Simulation summary

[DFT (r2SCAN)] Co2MnSn (space group Fm-3m): volume of the unit cell = 210.7 Å³, number of atoms in the cell = 16
[DFT-PBEsol] GaAl3N4 (space group Pm, monoclinic): cell volume (8 atoms) = 85.51 Å³
[r²SCAN+D3(BJ)] SnS2 (space group Cmc21, orthorhombic): unit cell volume (Z = 4) = 275.9 Å³
[DFT (r2SCAN)] Ba2CaPd2 (space group Immm): conventional cell volume (10 atoms) = 326.8 Å³
[r²SCAN+U] Mg3VO4 (space group P4/mmm): conventional cell volume = 76.32 Å³, number of formula units Z = 1
[GFN1-xTB (tight binding)] 51R-SiC: cell volume V (hexagonal axes) = 1151 Å³, number of atoms in the cell = 102, volume per atom = 11.29 Å³
[DFT (r2SCAN)] wurtzite GaN (space group P63mc): unit cell volume (Z = 2) = 45.74 Å³
[r²SCAN+rVV10] TaNi2Te2 (space group Pnma, orthorhombic): unit cell volume = 395.9 Å³, number of atoms in the cell = 20
[hybrid DFT (HSE06)] BaYInO4 (space group Pca21, orthorhombic): unit cell volume = 436.0 Å³, number of atoms in the cell = 28
[r²SCAN+rVV10] Fe2Co4AlGaC2 (space group I4/mmm, tetragonal): unit cell volume = 209.6 Å³, number of formula units Z = 2, volume per atom = 10.48 Å³
[DFT (r2SCAN)] Hg5ZnSTe5 (space group P3m1, trigonal): volume of the conventional unit cell = 392.6 Å³, number of formula units Z = 1, volume per atom = 32.71 Å³
[MACE-MPA-0 (machine-learned potential)] BaSrCl4 (space group R-3m): cell volume (hexagonal axes, 18 atoms) = 566.3 Å³, volume per atom = 31.46 Å³
[DFT (r2SCAN)] FeZn7 (space group Fm-3m, cubic): unit cell volume = 433.9 Å³, number of atoms in the cell = 32
[DFT (LDA)] MgCd2HgSe4 (space group Amm2, orthorhombic): conventional cell volume = 436.7 Å³, number of formula units Z = 2
[DFT-PBEsol] HfZrSiGe (space group Pmn21, orthorhombic): unit cell volume (8 atoms) = 140.4 Å³
[DFT (r2SCAN)] VCuAl2 (space group P4/mmm, tetragonal): cell volume V = 54.48 Å³, number of atoms in the cell = 4, volume per atom = 13.62 Å³
[DFT-PBE] δ′-NbN (space group P63/mmc, hexagonal): unit cell volume (4 atoms) = 42.87 Å³
[DFT (r2SCAN)] Co2Ag2Cu3 (space group R3m, rhombohedral): unit-cell volume (hexagonal axes) = 277.1 Å³, number of atoms in the cell = 21
[PET-OMAD-S (machine-learned potential)] CSi3 (space group Cm, monoclinic): conventional cell volume = 230.4 Å³, number of formula units Z = 4, volume per atom = 14.40 Å³
[DFT (r2SCAN)] Ta6Fe7 (space group R-3m) (remark: doubtful): unit-cell volume (hexagonal axes, 39 atoms) = 555.9 Å³
[r²SCAN+rVV10] In2Ge2TeSe (space group R3m): unit cell volume (hexagonal axes, 18 atoms) = 526.1 Å³
[r²SCAN0] GaAlN2 (space group P4/mmm, tetragonal): cell volume V = 34.68 Å³, number of formula units Z = 1, volume per atom = 8.669 Å³
[r²SCAN+SOC] Ta2PdSb3 (space group P-4m2): conventional cell volume = 122.0 Å³, number of atoms in the cell = 6
[DFT-PBEsol] L12 AuCu3 (space group Pm-3m, cubic): volume of the unit cell = 51.00 Å³, number of atoms in the cell = 4
[SevenNet-0 (machine-learned potential)] CsCl-type ScPt: unit cell volume = 36.19 Å³, number of atoms in the cell = 2
[DFT (r2SCAN)] La2Ag4Al3Si (space group P-4m2, tetragonal): unit-cell volume (10 atoms) = 210.0 Å³
[r²SCAN+rVV10] Pd2Au2MoTe5 (space group P312, trigonal): volume of the conventional unit cell (Z = 4) = 956.8 Å³
[DFT-PBEsol] HfZrN2 (space group P-6m2, hexagonal): unit cell volume = 46.35 Å³, number of formula units Z = 1
[MACE-MPA-0+D3(BJ) (machine-learned potential)] BiSbTe3 (space group C2/m): volume of the unit cell (Z = 4) = 669.4 Å³, volume per atom = 33.47 Å³
[PET-OMAD-S (machine-learned potential)] Ta5MoN6 (space group Pmm2): unit cell volume (Z = 1) = 126.1 Å³, volume per atom = 10.51 Å³
[PET-OMat-S (machine-learned potential)] ScPt6Zn (space group P4/mmm, tetragonal): conventional cell volume = 124.8 Å³, number of formula units Z = 1
[PBE+rVV10L] Co4GeSi3 (space group R3): unit-cell volume (hexagonal axes, 24 atoms) = 268.6 Å³, volume per atom = 11.19 Å³